Cd3ZnTe4 in I-42m, Cd and Zn on each other's sites, charge: 0 by r2SCAN+rVV10 → energy to exchange two nearby atoms 0.04 eV
Mg<sub>2</sub>Si (magnesium silicide) in Fm-3m, Mg/Si site exchange, charge: 0 by DFT-r2SCAN → energy to exchange two nearby atoms 4.34 eV
La<sub>2</sub>OSeF<sub>2</sub> in R-3m, F/O site exchange, charge: 0 by DFT-r2SCAN → energy to exchange two nearby atoms 0.44 eV
RuN<sub>2</sub> (ruthenium dinitride) in Pnnm, N/Ru site exchange, charge: 0 by DFT-r2SCAN (remark: ends as another defect, in which an exchanged atom lies far from the site that it was given) → energy to exchange two nearby atoms 3.63 eV
FeSi (iron monosilicide) in Pm-3m, Fe/Si site exchange, charge: 0 by DFT-r2SCAN → energy to exchange two nearby atoms 3.96 eV
V4SiC2 in Cmcm, Si and V on each other's sites, charge: 0 by DFT-r2SCAN → energy to exchange two nearby atoms 3.54 eV
SrNiRhSn<sub>2</sub> in P4/nmm, Ni/Rh site exchange, charge: 0 by DFT-r2SCAN → energy to exchange two nearby atoms 0.45 eV
Sc<sub>3</sub>MgO in Pm-3m, Mg/Sc site exchange, charge: 0 by DFT-r2SCAN → energy to exchange two nearby atoms 1.83 eV
Mn<sub>3</sub>N in Amm2, Mn/N site exchange, charge: 0 by DFT-r2SCAN (remark: ends as another defect, in which an exchanged atom lies far from the site that it was given) → energy to exchange two nearby atoms 5.10 eV
Sc<sub>4</sub>Rh<sub>7</sub>Ge<sub>6</sub> in Im-3m, Ge/Rh site exchange, charge: 0 by DFT-r2SCAN → energy to exchange two nearby atoms 2.10 eV
Ca<sub>2</sub>MnAlO<sub>5</sub> in Ima2, Al/Mn site exchange, charge: 0 by r2SCAN+U → energy to exchange two nearby atoms 0.92 eV
YbFe2Si2 in I4/mmm, Fe and Si on each other's sites, charge: 0 by DFT-r2SCAN → energy to exchange two nearby atoms 2.11 eV
Gd2WO6 in P212121, Gd and W on each other's sites, charge: 0 by DFT-r2SCAN → energy to exchange two nearby atoms 3.37 eV
ScMn<sub>6</sub>Sn<sub>6</sub> in P6/mmm, Sc/Sn site exchange, charge: 0 by DFT-r2SCAN → energy to exchange two nearby atoms 1.16 eV
ordered Hf<sub>0.25</sub>Zr<sub>0.75</sub>O<sub>2</sub> in P-1, Hf/Zr site exchange, charge: 0 by DFT-r2SCAN → energy to exchange two nearby atoms 0.00 eV
kotulskite (PdTe) in P63/mmc, Pd and Te on each other's sites, charge: 0 by DFT-r2SCAN → energy to exchange two nearby atoms 2.77 eV
Zr<sub>2</sub>Ga in I4/mcm, Ga/Zr site exchange, charge: 0 by DFT-r2SCAN → energy to exchange two nearby atoms 2.44 eV
Ba<sub>2</sub>AlSn<sub>2</sub> in C2/m, Al/Sn site exchange, charge: 0 by DFT-r2SCAN → energy to exchange two nearby atoms 0.16 eV
double perovskite Y<sub>2</sub>CoMnO<sub>6</sub>, Co/Mn site exchange, charge: 0 by r2SCAN+U → energy to exchange two nearby atoms 1.16 eV
diaspore (aluminum oxyhydroxide), H/O site exchange, charge: 0 by DFT-r2SCAN (remark: ends as another defect, in which an exchanged atom lies far from the site that it was given) → energy to exchange two nearby atoms 7.47 eV